Computed values

BEEF-vdW gives orthorhombic Cd4Mg2S5Se (space group #25) a hole eff. mass (directional harmonic avg.) of 0.519 m_e.

rVV10 predicts that rhombohedral CGe3 (space group #166) has a density of electronic states g(E) within roughly 0.2 eV on either side of the Fermi level of 0.125 states/eV per atom.

r²SCAN predicts that a tetragonal BaPt2S3(001) slab (space group #92) (terminated by BaS2 (out of BaS3) over 2 Pt, from the bulk band edges) has a surface ionization energy of 3.79 eV.

PBE0 gives Hf on Al's site next to Zn on Al's site in wurtzite AlN (space group P63mc) an ε(+/0) − E_v of 0.77 eV and an ε(0/-) − E_v of 5.76 eV.

r²SCAN+rVV10 gives amorphous (Ta2O5)0.557(Y2O3)0.33(TiO2)0.113 (remark: a learned potential made the glass) a Cahill-Watson-Pohl minimum thermal conductivity at T = 300 K of 0.83 W m⁻¹ K⁻¹, a Cahill-Pohl minimum thermal conductivity at high temperature of 0.91 W m⁻¹ K⁻¹, a longitudinal speed of sound of 4.54 km s⁻¹ and a transverse elastic wave velocity of 2.30 km s⁻¹.

r²SCAN predicts that monoclinic GeNi8V2 (space group #12) has a V 3d projected DOS at the Fermi level (states/eV per V atom) of 1.23, a Ni 3d projected DOS at the Fermi level (states/eV per Ni atom) of 0.64, a Ge 4s projected DOS at the Fermi level (states/eV per Ge atom) of 0.062 and a Ge 4p projected DOS at the Fermi level (states/eV per Ge atom) of 0.24.

r²SCAN gives tetragonal AlCaZn6 (space group #123) a reflectance dip wavelength of 520 nm and a reflectivity at the bottom of the spectral dip of 61 %.

r²SCAN+U gives BiFeSbO6 (space group P-3) an average Bader volume of Bi of 15.6 Å³, an average Bader volume of Fe of 7.5 Å³, an average Bader volume of Sb of 9.0 Å³ and an average Bader volume of O of 13.4 Å³.

r²SCAN gives cubic IrScZnZr (space group #216) a Sc 3d electron count per atom (filled states) of 1.9, a centroid of the occupied Sc 3d PDOS (E_F = 0) of -2.49 eV, a Zr 4d electron count per atom (filled states) of 3.3, a centroid of the occupied Zr 4d PDOS (E_F = 0) of -2.47 eV, an Ir 5d electron count per atom (filled states) of 8.0 and a centroid of the occupied Ir 5d PDOS (E_F = 0) of -3.18 eV.

r²SCAN predicts that Sc2InN (space group P63/mmc) has a modulus of elasticity in shear of 75 GPa and a modulus of elasticity of 183 GPa.

r²SCAN predicts that orthorhombic GeSi5 (space group #42) has a volume of 21.6 A^3/atom.

r²SCAN gives rhombohedral NSSc2 (space group #166) a crystallographic density D_x of 3.94 g/cm³, a formation energy with respect to competing phases of 43 meV/atom and a crystal binding energy relative to isolated atoms of 6.05 eV/atom.

r²SCAN+rVV10 predicts that orthorhombic dibarium silicate has a crystallographic density D_x of 5.53 g/cm³, a formation energy with respect to competing phases of -83 meV/atom and a crystal binding energy relative to isolated atoms of 6.28 eV/atom. In experiments on it, the density is 5.4 g/cm³.

HSE gives tetragonal dihafnium silicide (space group #140) a HSE06 bulk modulus of 149 GPa, a modulus of rigidity from HSE06 of 111 GPa and a Young's modulus E from the HSE06 hybrid functional of 267 GPa.

r²SCAN predicts that orthorhombic MgO4Ru (space group #30) (temperature: 300 K) has a cubic force at classical thermal amplitudes (% of harmonic) of 16, a percentage of the inverse lifetime of heat-carrying phonons due to four-phonon collisions of 4 and a 100 × κ_C/(κ_P + κ_C) of 4.

PBEsol+D3(BJ) gives the (10-10) surface of CsSnBi (space group P63mc) (4.0 Å film) a surface ionization energy of 3.91 eV.

r²SCAN gives tetragonal Os2P2Yb (space group #139) a ρλ figure of merit along the worst transport axis of 19.8 ×10⁻¹⁶ Ω m².

r²SCAN predicts that orthorhombic MnPtRuV (space group #47) has a crystallographic density D_x of 11.9 g/cm³.

r²SCAN+rVV10 predicts that rhombohedral KTe2Zr (space group #160) has an abs(m_spin) on Zr (SOC) of 0.21 μ_B and a total spin magnetic moment with spin-orbit coupling of 0.34 μB per formula unit.

r²SCAN+rVV10 predicts that monoclinic HIrS2 (space group #11) has a cohesive energy with SOC of 4.17 eV/atom.

r²SCAN predicts that orthorhombic NO3PSr2 (space group #62) has a C44 of 15.9 GPa, a C55 of 54.9 GPa and a C66 of 56.8 GPa.

r²SCAN+rVV10 with HSE06 band edges predicts that the Ir_Mo defect in 2H-moly disulfide (space group #194) has a zero-phonon line for hole capture in charge state -1 of 0.83 eV, a d_FC (hole capture, initial charge state -1) of 0.18 eV, an avg. phonon energy (h⁺ capture at q = -1) of 20 meV, a crossing-point barrier for nonradiative multiphonon hole capture by the center in charge state -1 of 0.57 eV, an emission peak energy for radiative hole capture in charge state -1 of 0.65 eV and a PL FWHM (300 K, hole capture, initial charge -1) of 0.24 eV.

r²SCAN gives the CdZnTe2 (110)–Ru2B3 interface an areal energy density of the interface of 1.17 J/m².

r²SCAN gives cubic Ga6MnY2 (space group #225) a C11 of 183 GPa, a C12 of 32.8 GPa and a C44 of 30.8 GPa.